Calculated properties

Formula; Functional; Remark; Result
Pm-3m CsHgF3(100) with an I4/mmm Ba2HfS4(001) overlayer; r²SCAN+rVV10; -; "work of separation W_sep 1.38 J m-2; closest atomic contact across the interface 2.38 Å; interface dipole -1.29 eV"
P-3m1 MgI2(0001) on F-43m InP(111)B; r²SCAN+rVV10; -; "work of separation W_sep 0.253 J m-2; closest atomic contact across the interface 3.50 Å; interface dipole -0.576 eV"
P63/mmc SrAgP(0001) on P42/mnm TiO2(100), fit 2; r²SCAN+rVV10; -; "work of separation W_sep 1.04 J m-2; closest atomic contact across the interface 2.36 Å; interface dipole -3.70 eV"
I-42m copper cadmium germanium selenide (001) with a Pnma strontium stannate (010) overlayer; r²SCAN+rVV10; -; "work of separation W_sep 0.84 J m-2; closest atomic contact across the interface 2.01 Å; interface dipole 0.43 eV"
P-3m1 CaMg2Bi2(0001) with a R-3m sodium yttrium sulfide (0001) overlayer; r²SCAN+rVV10; -; "work of separation W_sep 0.52 J m-2; closest atomic contact across the interface 2.71 Å; interface dipole -1.79 eV"
R-3 scandium chloride (0001) with a P-3m1 CaMg2Sb2(0001) overlayer; r²SCAN+rVV10; -; "work of separation W_sep 0.21 J m-2; closest atomic contact across the interface 2.78 Å; interface dipole -0.15 eV"
Amm2 SrNb6O16(010) with a Cmcm hafnium digermanide (001) overlayer; r²SCAN+rVV10; this method failed a lab check: work of separation; work of separation W_sep 1.42 J m-2
I-4 Cu2ZnGeTe4(100) with a Fm-3m magnesium oxide (100) overlayer, coincidence cell 2; r²SCAN+rVV10; -; "work of separation W_sep 0.196 J m-2; closest atomic contact across the interface 3.18 Å; interface dipole -0.0854 eV"
P-42_1m barium tritelluride (001) with an I4/mmm Ba2HfS4(001) overlayer; r²SCAN+rVV10; -; "work of separation W_sep 0.36 J m-2; closest atomic contact across the interface 2.61 Å; interface dipole -1.24 eV"
R-3c gallium oxide (01-12) with a R-3c iridium trifluoride (01-12) overlayer; r²SCAN+rVV10; -; "work of separation W_sep 1.75 J m-2; closest atomic contact across the interface 1.85 Å; interface dipole 2.44 eV"
I41/a SrWO4(001) on P4/nmm BiOF(001); r²SCAN+rVV10; -; "work of separation W_sep 0.77 J m-2; closest atomic contact across the interface 2.68 Å; interface dipole 0.45 eV"
P-6m2 tungsten mononitride (0001) with an I4/mmm TiGa3(101) overlayer; r²SCAN+rVV10; -; "work of separation W_sep 4.71 J m-2; closest atomic contact across the interface 2.52 Å; Φ(TiGa3) − Φ(WN) -0.76 eV"
P-3m1 BaMg2As2(0001) on P-3m1 La2O2S(0001), fit 3; r²SCAN+rVV10; -; "work of separation W_sep 0.922 J m-2; closest atomic contact across the interface 2.02 Å; interface dipole 0.953 eV"
Pbcn rhodium(III) oxide (100) with a P-43m copper niobium sulfide (100) overlayer; r²SCAN+rVV10; -; "work of separation W_sep 1.68 J m-2; closest atomic contact across the interface 1.93 Å; interface dipole 0.177 eV"
R-3c alumina(01-12) with a C2/m magnesium metavanadate (001) overlayer; r²SCAN+rVV10; -; "work of separation W_sep 1.33 J m-2; closest atomic contact across the interface 1.81 Å; interface dipole -0.80 eV"
P6_3/mmc molybdenum ditelluride (0001) with a Fm-3m Co2MnSi(111) overlayer; r²SCAN+rVV10; this method failed a lab check: work of separation; work of separation W_sep 1.38 J m-2
P-3m1 tin disulfide (0001) with a P-3m1 Ba5Nb4O15(0001) overlayer; r²SCAN+rVV10; -; "work of separation W_sep 0.296 J m-2; closest atomic contact across the interface 3.26 Å; interface dipole -0.727 eV"
P6_3/mmc ruthenium(0001) with a P6_3/mmc Ta3AlC2(0001) overlayer; r²SCAN+rVV10; -; "work of separation W_sep 6.03 J m-2; closest atomic contact across the interface 2.51 Å; Φ(Ta3AlC2) − Φ(Ru) -0.05 eV"
Cmce Bi2TeO6(010) on P2/c YTaO4(001); r²SCAN+rVV10; -; "work of separation W_sep 2.19 J m-2; closest atomic contact across the interface 2.10 Å; interface dipole -0.32 eV"
Im-3m tantalum(110) with a Pm-3m ZrRu(110) overlayer; r²SCAN+rVV10; -; "work of separation W_sep 5.38 J m-2; closest atomic contact across the interface 2.76 Å; Φ(ZrRu) − Φ(Ta) -0.699 eV"
Os(0001) on Mo2N(001) (anti-anatase structure); r²SCAN+rVV10; -; "work of separation W_sep 4.27 J m-2; min(W_sep, 2γ_metal) 4.27 J m-2; contact angle 80.2 °; interfacial separation 2.20 Å"
P6_3/mmc boron nitride (0001) with a F-43m ScPtSb(110) overlayer; r²SCAN+rVV10; -; "work of separation W_sep 0.358 J m-2; closest atomic contact across the interface 3.51 Å; interface dipole 0.545 eV"
Fm-3m Li2O(111) on Pm-3m SrMnO3(111); r²SCAN+rVV10; -; "work of separation W_sep 0.632 J m-2; closest atomic contact across the interface 1.95 Å; interface dipole -0.228 eV"
P6/mmm FeSn(0001) on P63/m Ca5P3O12F(0001); r²SCAN+rVV10; this method failed a lab check: work of separation; work of separation W_sep 0.56 J m-2